DFT (r2SCAN) predicts that double perovskite Sr2GdNbO6 has a root-mean-square displacement of Sr along one axis at 0 K of 0.042 Å, a root-mean-square displacement of Gd along one axis at 0 K of 0.031 Å, a root-mean-square displacement of Nb along one axis at 0 K of 0.032 Å and a root-mean-square displacement of O along one axis at 0 K of 0.061 Å. WC gives BaSnSSe [Pmm2, no. 25] a cell volume per atom of 30.7 A^3/atom. r²SCAN + SOC predicts that electrons in SrTa2O6 [P-31m, no. 162] has a 600 K Seebeck coefficient when doped to 1e+18 carriers per cubic centimeter of -805 μV K⁻¹, a 600 K Seebeck coefficient when doped to 1e+19 carriers per cubic centimeter of -607 μV K⁻¹, a 600 K Seebeck coefficient when doped to 1e+20 carriers per cubic centimeter of -410 μV K⁻¹ and a 600 K Seebeck coefficient when doped to 1e+21 carriers per cubic centimeter of -222 μV K⁻¹. r²SCAN+rVV10 gives SrYBi2 [R-3m, no. 166] a R(450 nm) of 24 %, a R(550 nm) of 31 %, a R(633 nm) of 34 % and a R(650 nm) of 35 %. hybrid DFT (HSE06) predicts that BiGaSe3 [Ama2, no. 40] has a calculated minimum vertical gap between the valence and conduction bands of 1.99 eV and a calculated band-gap energy (incl. SOC) of 1.48 eV. DFT (r2SCAN) gives Sc2RuPt3Si4 [P-4m2, no. 115] a compression modulus of 182 GPa. DFT (r2SCAN) predicts that V6Mo3Al2Zn [Immm, no. 71] has a cell volume per atom of 14.1 A^3/atom. DFT (r2SCAN) predicts that LaIr2P2 [I4/mmm] has a ρλ along the worst axis of 15.3 ×10⁻¹⁶ Ω m². hybrid DFT (HSE06) gives the (11-20) surface of CsCaInBr6 [P312] (7.2 Å film) an average nearest-neighbor distance of 2.728 Å, a film thickness t from the outermost nuclear positions of 6.989 Å and a shortest nearest-neighbor distance of 2.503 Å. hybrid DFT (HSE06) predicts that Na4NiO4 [C2/m, no. 12] has a magnetic moment of 0.22 μB per atom. r²SCAN+U predicts that Na2BaPuCl8 [P2/m, no. 10] has an unsigned quadrupole coupling constant (QCC) of Ba of 81.1 MHz and a highest nuclear quadrupole resonance frequency of barium of 43.7 MHz. hybrid DFT (HSE06) predicts that the As 3d5/2 core level of ordered InAs0.5P0.5 [I-42d, no. 122] has an electron binding energy with the valence band edge Ev taken as zero of 39.68 eV. r²SCAN+rVV10 with HSE06 band edges predicts that cubic CoAl(110) on perovskite CaSnO3(001) (remark: this method failed a lab check: a barrier's change between two metals on one substrate) has a Schottky barrier Φn of 0.182 eV and a Schottky barrier Φp of 4.03 eV. DFT (r2SCAN) gives TlAsTe2 [R3m, no. 160] an enthalpy of formation of -0.12 eV/atom. r²SCAN+rVV10 with HSE06 band edges predicts that cubic LaRu2(111) on hexagonal BeO(0001)A (remark: this method failed a lab check: a barrier's change between two metals on one substrate) has a Schottky barrier Φn of 4.83 eV and a Schottky barrier Φp of 4.76 eV. DFT (r2SCAN) gives ScHf3N2 [P-3m1, no. 164] an electronic density of states at the Fermi level N(EF) of 0.79 per eV per atom.